## MoScO<sub>3</sub> [R3c]
r2SCAN+U results
magnetic moment: 0.00 μB/formula unit

## HgLi<sub>2</sub>SiO<sub>4</sub> [I-42m]
r²SCAN results
magnetic moment per formula unit: 0.00 μB

## Pd<sub>2</sub>RhH<sub>2</sub> [I4/mmm]
r²SCAN results
total magnetic moment: 1.17 μB per formula unit

## PdLaBaGe [Pmmn]
r2SCAN+rVV10 results
total spin moment: 0.00 μB/formula unit

## Na2PuO3 [C2/c]
r2SCAN+U results
net magnetic moment: 0.00 μB per formula unit

## CrAgO<sub>4</sub> [P2<sub>1</sub>/c]
r2SCAN+rVV10 results
magnetic moment: 0.00 μB/formula unit

## RuCo2Cu2Al5 [Amm2]
GGA-PBEsol results
net moment: 0.32 μB/formula unit

## InNiKF<sub>6</sub> [Pna2<sub>1</sub>]
r2SCAN+U results
net moment per formula unit: 0.00 μB

## PtRhTi<sub>2</sub> [P4/mmm]
r²SCAN results
magnetic moment: 0.00 μB/formula unit

## BiCoZr [F-43m]
GGA-PBE results
magnetic moment: 0.00 μB per formula unit

## Fe<sub>2</sub>MnSi<sub>3</sub> [Cmmm]
PBEsol+SOC results
net magnetic moment: 4.09 μB/formula unit

## Fe2Ni9Sn [P4/mmm]
HSE results
magnetic moment: 13.63 μB/formula unit

## La<sub>2</sub>Gd<sub>2</sub>O<sub>3</sub>N [Pm]
HSE results
remark: another spin order may be lower
net magnetic moment: 13.96 μB/formula unit

## Ta3Mo3N4 [P4mm]
r²SCAN results
total spin moment per formula unit: 0.00 μB

## LiCoPO4 [R-3]
GGA-PBE results
remark: another spin order may be lower
magnetic moment: 3.00 μB per formula unit

## MgKCl<sub>3</sub> [Pm-3m]
r2SCAN0 results
net magnetic moment: 0.00 μB/formula unit

## La<sub>3</sub>BaO<sub>3</sub> [Pm]
r²SCAN results
total magnetic moment: 0.08 μB per formula unit

## Ca2CoZnO6 [C2/m]
GGA-PBEsol results
remark: another spin order may be lower
total spin moment: 3.00 μB per formula unit

## Cu<sub>5</sub>Mo [R32]
v2-sregTM results
remark: another spin order may be lower
magnetic moment: 1.23 μB/formula unit

## Tl<sub>2</sub>Fe<sub>4</sub>Ti<sub>5</sub> [Cmmm]
r²SCAN results
remark: the magnetic order is undecided
total spin moment per formula unit: 1.22 μB

## Be<sub>2</sub>ZnMgTe<sub>4</sub> [Pc]
r2SCAN+rVV10 results
magnetic moment per formula unit: 0.00 μB

## YPt2B2C [I4/mmm]
r²SCAN results
total spin moment per formula unit: 0.00 μB

## AlSr<sub>3</sub>LiSb<sub>2</sub>Se<sub>2</sub> [P2<sub>1</sub>/c]
r2SCAN+rVV10 results
net moment: 0.00 μB/formula unit

## V<sub>2</sub>NiKO<sub>7</sub> [P2/c]
r²SCAN results
remark: another spin order may be lower
total magnetic moment: 1.00 μB per formula unit

## Sn<sub>2</sub>HgMgAs<sub>4</sub> [I-4]
r2SCAN+rVV10 results
total spin moment per formula unit: 0.00 μB

## Mg<sub>4</sub>Te<sub>3</sub>I<sub>2</sub> [I-4m2]
r2SCAN+rVV10 results
total spin moment: 0.00 μB/formula unit

## NiFe<sub>3</sub> [P6<sub>3</sub>/mmc]
r²SCAN results
net moment: 9.39 μB/formula unit

## CuFe<sub>3</sub>Pr<sub>2</sub>B<sub>4</sub> [C222]
r2SCAN+SOC results
remark: another spin order may be lower
total magnetic moment: 5.04 μB/formula unit

## TaMg<sub>2</sub>La<sub>2</sub>Sr<sub>2</sub>SbO<sub>12</sub> [P1]
HSE results
magnetic moment: 0.00 μB per formula unit

## AlGa<sub>7</sub>Cu<sub>8</sub>O<sub>16</sub> [P1]
r²SCAN results
total spin moment: 0.00 μB/formula unit

## V<sub>3</sub>As<sub>2</sub> [P4/m]
TM results
total spin moment: 0.80 μB per formula unit

## BeCuAs [F-43m]
HSEsol results
net magnetic moment: 0.00 μB/formula unit